Computed values

Formula  Symmetry  Functional  Result
Ni6HfGe4  P-6m2, #187  vdW-DF2  cell volume V (11 atoms) 159.8 Å³
Y2Pt3Si  R-3m, #166  r²SCAN  cell volume V (hexagonal axes) 323.8 Å³; number of formula units Z 3
Li2Cd5SiTe8  I-4m2, #119  r2SCAN+rVV10  volume of the unit cell 1044 Å³; number of formula units Z 2; volume per atom 32.61 Å³
AuCuIn2Te4  I-4  BEEF-vdW  unit cell volume (Z = 2) 540.2 Å³; volume per atom 33.76 Å³
Ti2AgAl3  Cmmm, #65  r²SCAN  conventional cell volume (Z = 2) 192.5 Å³
BeSbF5  Pna21, #33  r2SCAN+rVV10  cell volume V (Z = 4) 366.0 Å³
Sc2GaN3  I4/mmm  GGA-PBEsol  unit-cell volume (Z = 2) 128.5 Å³
LaZnGa2  P4/mmm, #123  HSE  volume of the conventional unit cell 88.41 Å³; number of formula units Z 1
BaReIr5P2  P4/mmm  r²SCAN  volume of the conventional unit cell 156.1 Å³; number of formula units Z 1
InBiO4  Cmcm, #63  PET-OMat-S (machine-learned potential)  volume of the unit cell (24 atoms) 387.8 Å³
GeSb2Se4  I-4m2  MACE-MPA-0 (machine-learned potential)  volume of the conventional unit cell 371.1 Å³; number of atoms in the cell 14
SnSiGe4C6  Cm, #8  r²SCAN  unit cell volume 296.1 Å³; number of atoms in the cell 24
pyrochlore KTaO3  -  r²SCAN  unit cell volume 1184 Å³; number of formula units Z 16; volume per atom 14.80 Å³
Zn2TiSe2S2  Fmm2, #42  r²SCAN  unit cell volume (Z = 4) 656.6 Å³
Ca2HoTaO6  P21/c, #14  r²SCAN  volume of the unit cell (Z = 2) 259.6 Å³
MgMnZn  P4/nmm  GGA-PBEsol  volume of the unit cell 87.22 Å³; number of atoms in the cell 6
Zn2Si  R-3m, #166  r²SCAN  volume of the unit cell (hexagonal axes, 18 atoms) 290.7 Å³; volume per atom 16.15 Å³
Sr2AuP  R-3m  PET-OMAD-S (machine-learned potential)  volume of the conventional unit cell (hexagonal axes) 361.3 Å³; number of atoms in the cell 12
B11 ZrAg  -  LDA  volume of the conventional unit cell 75.56 Å³; number of atoms in the cell 4
SiGe  Pmma, #51  GGA-PBE  unit cell volume 87.90 Å³; number of atoms in the cell 4
SrNbNO2  P4mm, #99  GGA-PBEsol  unit-cell volume (5 atoms) 67.93 Å³
CoF4  P1, #1  r2SCAN+U  unit cell volume 231.4 Å³; number of atoms in the cell 15
InP  -  PET-OMAD-S (machine-learned potential)  volume of the unit cell (8 atoms) 203.4 Å³; volume per atom 25.42 Å³
RhZr  Pm-3m, #221  MS2  volume of the conventional unit cell (Z = 1) 35.01 Å³; volume per atom 17.51 Å³
Mg3MoN4  Pmn21  GGA-PBEsol  volume of the unit cell 203.8 Å³; number of formula units Z 2; volume per atom 12.74 Å³
RbZn2AsSe  I-4m2  r²SCAN  conventional cell volume 284.5 Å³; number of atoms in the cell 10; volume per atom 28.45 Å³
KNH2  P21/m, #11  vdW-DF3-opt2  volume of the conventional unit cell (Z = 2) 102.8 Å³
YPt2Zn3  Imm2, #44  MACE-MPA-0 (machine-learned potential)  unit cell volume 206.4 Å³; number of formula units Z 2
CSe2  Pbcn, #60  rev-vdW-DF2  cell volume 352.4 Å³; number of formula units Z 4; volume per atom 29.37 Å³
La2Zn2O5  Pnma  r²SCAN  volume of the unit cell (36 atoms) 500.0 Å³; volume per atom 13.89 Å³
Au4Ag5  I4/mmm, #139  SevenNet-0 (machine-learned potential)  conventional cell volume (Z = 2) 325.2 Å³
rock-salt MgSe  -  GGA-PBE  cell volume 167.1 Å³; number of formula units Z 4